{"compound": "tetragonal As2 Pb1 Si1", "space_group": "#122", "method": "AM05", "volume of the unit cell [Å³]": 389.4, "number of atoms in the cell": 16}